{"formula": "KLaCu₂As₂", "sg": "P3̄m1", "xc": "LDA", "total spin moment per formula unit [μB]": 0.00}
{"formula": "orthorhombic Sb₂Se₃", "xc": "r²SCAN", "magnetic moment per formula unit [μB]": 0.00}